Simulation summary

- D023 HfAl3 [I4/mmm]: vdW-DF3-opt2 volume of the conventional unit cell (Z = 4) 271.4 Å³
- Pt6ZnSb [Fm-3m]: SG4 volume of the conventional unit cell (32 atoms) 490.8 Å³, volume per atom 15.34 Å³
- half-Heusler VRuSb: LDA+SOC volume of the conventional unit cell (12 atoms) 208.5 Å³, volume per atom 17.37 Å³
- Ti2V4Pd3 [Fmm2]: DFT (PBEsol) volume of the conventional unit cell (36 atoms) 513.7 Å³